Computed values

InLaNi (space group No. 12) by r2SCAN => unscreened free-electron (Drude) plasma energy 3.07 eV, smallest principal Drude plasma energy ħω_p 2.73 eV, lowest plasmon energy 12.08 eV, percentage of solar radiation absorbed by an opaque slab 45 %, daylight transmittance of a 10 nm film 25 %, spectral width of the hyperbolic regime 0.00 eV